Task: estimate the r2SCAN result for rhombohedral Pd4Ga3Ge [R3].
Answer: E_above_hull 16 meV atom⁻¹, cohesive energy of the solid 4.18 eV per atom, total DOS at the Fermi energy 0.20 per eV per atom, bare Sommerfeld coefficient 3.76 mJ/(mol K²) and density 9.85 g/cm³

Task: estimate the r²SCAN+rVV10 result for monoclinic Y6GeSb3Se2 [C2/m].
Answer: E_above_hull 15 meV atom⁻¹, cohesive energy of the solid 5.27 eV per atom, total DOS at the Fermi energy 0.19 per eV per atom, bare Sommerfeld coefficient 5.3 mJ/(mol K²), density 5.80 g/cm³ and formation energy per atom including spin-orbit coupling -1.610 eV per atom